DFT results

According to r²SCAN, BeLiNaF4 [Pnma] has a quadrupole coupling size (Li) of 0.041 MHz, a highest NQR line (Li) of 0.021 MHz, a field gradient Vzz (Be) of -0.129 ×10²¹ V/m², a field gradient's asymmetry (Be) of 0.54, a quadrupole coupling size (Be) of 0.165 MHz and a highest NQR line (Be) of 0.086 MHz.
At the PBEsol level, Ca6Te2Se3 [C2/m] shows a shear modulus (Hill average) of 25.35 GPa, a Young's modulus (Hill average) of 62.60 GPa, a Poisson's ratio (Hill average) of 0.235, a longitudinal speed of sound in a polycrystal of 4.402 km/s and a transverse speed of sound in a polycrystal of 2.592 km/s.
According to r²SCAN, TaTiMg2N4 [P2/m] has a nearest neighbours (Ta–N) of 2.11 Å, a nearest neighbours (Ti–N) of 2.12 Å and a nearest neighbours (Mg–N) of 2.19 Å.
According to r²SCAN, KSePTe [Cc] has a hole mass (harmonic mean over directions) of 1.335 m_e and a highest zone-centre vibration of the computed cell of 375.6 cm⁻¹.
At the r²SCAN+rVV10 level, a Zr5Si3(10-10) (P63/mcm)/La2Hf2O7(110) (Fd-3m) junction shows a shortest distance across of 2.16 Å and an interface dipole of 1.48 eV.
At the r²SCAN+U level, Ti2KF7 [P2/m] shows an elastic constant (C44) of 19.9 GPa, an elastic constant (C55) of 45.8 GPa, an elastic constant (C66) of 24.7 GPa, an elastic constant (C15) of 20.4 GPa, an elastic constant (C25) of -1.0 GPa and an elastic constant (C35) of 22.9 GPa.
At the HSE06 level, ordered In0.4Ga0.6P0.8Sb0.2 [Cm] shows a volume of 24 Å³/atom.
At the r²SCAN+rVV10 level, NbTa2Te6 [C2/m] shows a formation energy of -0.5 eV/atom.